Simulation summary

Crystal, Symmetry, Case, Theory, Remark, Result, experiment
Bi2Sb4Te9, -, "two-dimensional structure, biaxial in-plane strain ε = -2%", HSE06@PBE, -, calculated E_g (direct) 1.365 eV, -
AgHg4Te4I, Cm, -, HSE06+D3, -, magnetic moment 0.0 μ_B/atom, -
beta-ytterbium pyrosilicate, -, -, PBEsol, -, Hubbard-I f-to-conduction-band excitation energy 8.1 eV, -
CdI2-type nickel(IV) oxide, -, (0001) in-plane biaxial strain of -1.5%, PBE+D3(BJ), doubtful, static dielectric constant ε_0 15, -
K3TaO8, I-42m, +0.75% biaxial strain in the (001) plane, LDA, -, electron effective mass m* 1.46 m0, -
ZrGeTe3Se, P2_1/m, -, r2SCAN, -, formation enthalpy -0.7 eV atom⁻¹, -
GaB2AsO6, C2, -, r2SCAN, -, calculated density 3.39 g/cc; atomisation energy per atom 5.59 eV atom⁻¹, -
"Ge:Ga (N_Ga = 10^20.15 cm⁻³, T_growth = 780 °C)", -, -, "HSE (25% exact exchange in Si, 33% in Ge) defect energies in mass action", an upper limit, log10 of the compensating charge density in e/cm³ 12, -
RbBaNiO3, P2_1/m, -, HSE06, -, formation enthalpy -1.7 eV atom⁻¹, -
SnSSe, P2_1/m, "two-dimensional structure, 1 layer thick", PET-OMAD-S+D3(BJ) (machine-learned potential), -, cleavage energy E_cl 0.5 J/m², -
B20 rhodium monosilicide, -, -, r2SCAN, -, calculated density 8.48 g/cc; formation energy ΔE_cp relative to the most competing phases 39 meV atom⁻¹; atomisation energy per atom 5.86 eV atom⁻¹; D(E_F) 0.12 per eV per atom, "density = 8.5 g/cm³ (B20, X-ray density)"
RhCu3, Cmmm, "(001)-plane biaxial strain: +1.5%, cell clamped out of plane", LDA, -, DOS within ~0.2 eV of E_F 0.744 states/eV per atom; average electron speed at the Fermi level 3.798 10⁵ m/s, -